{"compound": "GaBPSb", "space_group": "P3m1", "system": "+4.5% biaxial strain in the (0001) plane", "method": "DFT (PBEsol)", "elastic stiffness coefficient c33 [GPa]": 204.9, "elastic stiffness coefficient c44 [GPa]": 45.15, "energy difference ΔE with respect to the unstrained lattice [meV atom⁻¹]": 48.65, "Poisson's ratio (Voigt–Reuss–Hill average)": 0.150, "longitudinal wave speed cL in a polycrystal [km s⁻¹]": 5.447, "transverse wave speed cT in a polycrystalline solid [km s⁻¹]": 3.494}
{"compound": "K2FeAuF6", "space_group": "Fm-3m", "method": "r2SCAN+U", "maximum local magnetic moment [μ_B]": 4.02, "Js [T]": 0.00, "energy change from FM to the most stable non-FM ordering [meV per magnetic atom]": -22}
{"compound": "tetragonal TlCrF4", "space_group": "P4/mmm", "method": "r2SCAN meta-GGA", "mass density [g/cc]": 5.94, "energy relative to competing phases [meV atom⁻¹]": 26, "cohesive energy [eV/atom]": 4.25}
{"compound": "tetragonal AgSn2", "space_group": "I4/mmm", "method": "DFT (PBE)", "cell volume per atom [Å³/atom]": 24.9}
{"compound": "ZrSi2O6", "space_group": "C222", "system": "at 4 GPa", "method": "DFT (PBEsol)", "longest Zr bond length in the first coordination shell [Å]": 1.933, "volumetric strain [%]": -3.920}
{"compound": "orthorhombic MgWO4", "space_group": "Pbcn", "method": "r2SCAN+rVV10", "mass density [g/cc]": 7.18, "energy relative to competing phases [meV atom⁻¹]": 59, "cohesive energy [eV/atom]": 6.24, "lab value": "MgWO4 (P2/c): density = 6.89 g/cm³"}
{"compound": "cubic Ba2AlOsO6", "space_group": "Fm-3m", "method": "r2SCAN meta-GGA", "mass density [g/cc]": 7.88, "cohesive energy [eV/atom]": 5.83}
{"compound": "trigonal TlAgP2Se6", "space_group": "P-31c", "method": "r2SCAN meta-GGA", "cell volume per atom [Å³/atom]": 26.2}